Simulation summary

At the r2SCAN level, Ir2 Tm1 in Fd-3m, #227 (remark: 4f levels left out) shows an energy above the convex hull of 14 meV per atom, a total density of states (TDOS) at E$_{F}$ of 0.54 per eV per atom, a bare linear specific-heat coefficient γ$_{b}$ of 3.81 mJ/(mol K²), a calculated density of 17.58 g cm⁻³ and an energy of formation including the spin-orbit interaction of -0.951 eV per atom.
At the r2SCAN+rVV10 level, La8 Sb3 Sn1 Te4 in R-3m, #166 shows an energy above the convex hull of 2 meV per atom, a cohesive energy (E$_{coh}$) of 5.14 eV per atom, a total density of states (TDOS) at E$_{F}$ of 0.42 per eV per atom, a bare linear specific-heat coefficient γ$_{b}$ of 15.8 mJ/(mol K²), a calculated density of 6.33 g cm⁻³ and an energy of formation including the spin-orbit interaction of -1.658 eV per atom.
According to r2SCAN, Al7 Pd2 Zr3 in R-3m, #166 has an energy above the convex hull of 16 meV per atom, a cohesive energy (E$_{coh}$) of 4.93 eV per atom, a total density of states (TDOS) at E$_{F}$ of 0.27 per eV per atom, a bare linear specific-heat coefficient γ$_{b}$ of 7.7 mJ/(mol K²) and a calculated density of 5.53 g cm⁻³.
According to r2SCAN, Fe5 Ga2 Zn1 in I4/mmm, #139 has an energy above the convex hull of 23 meV per atom, a cohesive energy (E$_{coh}$) of 3.90 eV per atom, a total density of states (TDOS) at E$_{F}$ of 0.43 per eV per atom, a bare linear specific-heat coefficient γ$_{b}$ of 8.08 mJ/(mol K²) and a calculated density of 8.06 g cm⁻³.
According to r2SCAN, Ho2Rh3Sn5 in Cmc21 (remark: 4f levels left out) has an energy above the convex hull of 0.0 meV per atom, a total density of states (TDOS) at E$_{F}$ of 0.39 per eV per atom, a bare linear specific-heat coefficient γ$_{b}$ of 9.2 mJ/(mol K²), a calculated density of 9.83 g cm⁻³ and an energy of formation including the spin-orbit interaction of -0.747 eV per atom.
According to r2SCAN, Mo4 Nb5 Pd1 in P4/mmm, #123 has an energy above the convex hull of 48 meV per atom, a cohesive energy (E$_{coh}$) of 6.00 eV per atom, a total density of states (TDOS) at E$_{F}$ of 0.86 per eV per atom, a bare linear specific-heat coefficient γ$_{b}$ of 20.3 mJ/(mol K²) and a calculated density of 9.48 g cm⁻³.
At the r2SCAN level, Ta5Rh4Ir in P4/mmm shows an energy above the convex hull of 64 meV per atom, a cohesive energy (E$_{coh}$) of 7.40 eV per atom, a total density of states (TDOS) at E$_{F}$ of 0.70 per eV per atom, a bare linear specific-heat coefficient γ$_{b}$ of 16.4 mJ/(mol K²), a calculated density of 16 g cm⁻³ and an energy of formation including the spin-orbit interaction of -0.534 eV per atom.
According to r2SCAN, As2 Au1 Pd1 Sr2 in P-6m2, #187 has an energy above the convex hull of 0.0 meV per atom, a cohesive energy (E$_{coh}$) of 3.89 eV per atom, a total density of states (TDOS) at E$_{F}$ of 0.19 per eV per atom, a bare linear specific-heat coefficient γ$_{b}$ of 2.70 mJ/(mol K²), a calculated density of 7.17 g cm⁻³ and an energy of formation including the spin-orbit interaction of -1.080 eV per atom.
According to r2SCAN+rVV10, Hf1 Te4 Ti2 in C2/m, #12 has an energy above the convex hull of 27 meV per atom, a cohesive energy (E$_{coh}$) of 4.66 eV per atom, a total density of states (TDOS) at E$_{F}$ of 0.40 per eV per atom, a bare linear specific-heat coefficient γ$_{b}$ of 6.58 mJ/(mol K²), a calculated density of 7.31 g cm⁻³ and an energy of formation including the spin-orbit interaction of -0.860 eV per atom.
At the r2SCAN+U level, Cs3NaPu2Cl9 in P-3m1 shows an energy above the convex hull of 0.0 meV per atom, a total density of states (TDOS) at E$_{F}$ of 0.38 per eV per atom, a bare linear specific-heat coefficient γ$_{b}$ of 13.3 mJ/(mol K²), a calculated density of 4.04 g cm⁻³ and a density of states at the Fermi energy including spin-orbit interaction of 0.41 per eV per atom.
At the r2SCAN level, Ca1 O8 Rb1 Ru2 in P-3m1, #164 shows an energy above the convex hull of 66 meV per atom, a cohesive energy (E$_{coh}$) of 4.64 eV per atom, a total density of states (TDOS) at E$_{F}$ of 0.71 per eV per atom, a bare linear specific-heat coefficient γ$_{b}$ of 20.0 mJ/(mol K²) and a calculated density of 3.20 g cm⁻³.
At the r2SCAN level, Al4 Ba1 Pd2 Y1 in Amm2, #38 shows an energy above the convex hull of 104 meV per atom, a cohesive energy (E$_{coh}$) of 4.23 eV per atom, a total density of states (TDOS) at E$_{F}$ of 0.56 per eV per atom, a bare linear specific-heat coefficient γ$_{b}$ of 10.56 mJ/(mol K²) and a calculated density of 5.20 g cm⁻³.
At the r2SCAN level, Co2 Ni1 Zr2 in C2/c, #15 shows an energy above the convex hull of 143 meV per atom, a cohesive energy (E$_{coh}$) of 5.29 eV per atom, a total density of states (TDOS) at E$_{F}$ of 0.84 per eV per atom, a bare linear specific-heat coefficient γ$_{b}$ of 9.90 mJ/(mol K²) and a calculated density of 7.96 g cm⁻³.
According to r2SCAN, Nb1 Pd4 V1 in Pmmm, #47 has an energy above the convex hull of 14 meV per atom, a cohesive energy (E$_{coh}$) of 4.95 eV per atom, a total density of states (TDOS) at E$_{F}$ of 0.64 per eV per atom, a bare linear specific-heat coefficient γ$_{b}$ of 9.12 mJ/(mol K²) and a calculated density of 10.48 g cm⁻³.
At the r2SCAN+rVV10 level, Pa6P2Te3S in C2/m shows an energy above the convex hull of 28 meV per atom, a cohesive energy (E$_{coh}$) of 6.08 eV per atom, a total density of states (TDOS) at E$_{F}$ of 1.61 per eV per atom, a bare linear specific-heat coefficient γ$_{b}$ of 45.6 mJ/(mol K²), a calculated density of 10.39 g cm⁻³ and an energy of formation including the spin-orbit interaction of -1.203 eV per atom.
At the r2SCAN level, In1 Mg4 Pd3 in P4/mmm, #123 shows an energy above the convex hull of 19 meV per atom, a cohesive energy (E$_{coh}$) of 3.26 eV per atom, a total density of states (TDOS) at E$_{F}$ of 0.32 per eV per atom, a bare linear specific-heat coefficient γ$_{b}$ of 6.08 mJ/(mol K²) and a calculated density of 6.44 g cm⁻³.
According to r2SCAN, Au1 Cu1 In1 La1 in F-43m, #216 has an energy above the convex hull of 140 meV per atom, a cohesive energy (E$_{coh}$) of 3.92 eV per atom, a total density of states (TDOS) at E$_{F}$ of 0.37 per eV per atom, a bare linear specific-heat coefficient γ$_{b}$ of 3.52 mJ/(mol K²), a calculated density of 9.77 g cm⁻³ and an energy of formation including the spin-orbit interaction of -0.514 eV per atom.
According to r2SCAN, Ni4 Rh1 Ti1 in F-43m, #216 has an energy above the convex hull of 83 meV per atom, a cohesive energy (E$_{coh}$) of 5.08 eV per atom, a total density of states (TDOS) at E$_{F}$ of 0.89 per eV per atom, a bare linear specific-heat coefficient γ$_{b}$ of 12.54 mJ/(mol K²) and a calculated density of 9.01 g cm⁻³.
At the r2SCAN level, Ga1 Ir2 in Cmc2$_{1}$, #36 shows an energy above the convex hull of 46 meV per atom, a cohesive energy (E$_{coh}$) of 5.94 eV per atom, a total density of states (TDOS) at E$_{F}$ of 0.79 per eV per atom, a bare linear specific-heat coefficient γ$_{b}$ of 5.61 mJ/(mol K²), a calculated density of 17.78 g cm⁻³ and an energy of formation including the spin-orbit interaction of -0.236 eV per atom.
According to r2SCAN, Mo1 Pd4 V1 in P4/mmm, #123 has an energy above the convex hull of 23 meV per atom, a cohesive energy (E$_{coh}$) of 4.63 eV per atom, a total density of states (TDOS) at E$_{F}$ of 0.65 per eV per atom, a bare linear specific-heat coefficient γ$_{b}$ of 9.12 mJ/(mol K²) and a calculated density of 10.74 g cm⁻³.
According to r2SCAN, Cu5 Pt3 in C2/m, #12 has an energy above the convex hull of 18 meV per atom, a cohesive energy (E$_{coh}$) of 4.72 eV per atom, a total density of states (TDOS) at E$_{F}$ of 0.49 per eV per atom, a bare linear specific-heat coefficient γ$_{b}$ of 9.28 mJ/(mol K²), a calculated density of 14.38 g cm⁻³ and an energy of formation including the spin-orbit interaction of -0.142 eV per atom.
At the r2SCAN+rVV10 level, Na3 Te6 Ti2 Y1 in C2/m, #12 shows an energy above the convex hull of 27 meV per atom, a cohesive energy (E$_{coh}$) of 3.87 eV per atom, a total density of states (TDOS) at E$_{F}$ of 0.10 per eV per atom, a bare linear specific-heat coefficient γ$_{b}$ of 2.9 mJ/(mol K²), a calculated density of 4.98 g cm⁻³ and an energy of formation including the spin-orbit interaction of -1.144 eV per atom.
According to r2SCAN, Ni2 Pd1 Pt3 in P4/mmm, #123 has an energy above the convex hull of 4 meV per atom, a cohesive energy (E$_{coh}$) of 5.19 eV per atom, a total density of states (TDOS) at E$_{F}$ of 0.84 per eV per atom, a bare linear specific-heat coefficient γ$_{b}$ of 11.88 mJ/(mol K²), a calculated density of 16.23 g cm⁻³ and an energy of formation including the spin-orbit interaction of -0.111 eV per atom.
At the r2SCAN level, Zr6Fe16Si7 in I4/mmm shows an energy above the convex hull of 66 meV per atom, a cohesive energy (E$_{coh}$) of 5.29 eV per atom, a total density of states (TDOS) at E$_{F}$ of 0.78 per eV per atom, a bare linear specific-heat coefficient γ$_{b}$ of 53.7 mJ/(mol K²) and a calculated density of 6.88 g cm⁻³.